Compound & Symmetry & Method & Result \\
\hline
Zr6O3N & R-3 & r2SCAN & volume of the unit cell (hexagonal axes, 60 atoms) 865.0 Å³; volume per atom 14.42 Å³ \\
O4N3H9S2 & P1, #1 & r2SCAN+D4 & volume of the unit cell 176.2 Å³; number of atoms in the cell 18 \\
TaCo2Ga & Fm-3m, #225 & r2SCAN & volume of the unit cell 206.6 Å³; number of formula units Z 4 \\
ZrTiFeAl3 & R3m, #160 & LDA & volume of the unit cell (hexagonal axes) 270.9 Å³; number of atoms in the cell 18 \\
K2InH5 & P4/mmm, #123 & PET-MAD-S 1.6+D3(BJ) (machine-learned potential) & volume of the unit cell 137.4 Å³; number of formula units Z 1 \\
CuSiO3 & R32, #155 & PBEsol & volume of the unit cell (hexagonal axes, 30 atoms) 262.5 Å³ \\
Ni3SiH & P4/mbm & r2SCAN & volume of the unit cell 89.10 Å³; number of formula units Z 2 \\
Ca2Pd3Si & R-3m, #166 & PBEsol & volume of the unit cell (hexagonal axes, 18 atoms) 319.5 Å³ \\